{"formula": "Cl8 Cr3 Na2", "sg": "C2/m, No. 12", "xc": "r2SCAN+U+rVV10", "electron DOS effective mass [m0]": 14, "conduction-band effective DOS at room temperature [per cm³]": 1.3e+21, "gap to the next-higher conduction band in the same spin channel [eV]": 0.04, "hole eff. mass [m0]": 33, "hole DOS mass mdh [m0]": 17, "effective density of states at the valence band edge at room temperature [per cm³]": 1.7e+21}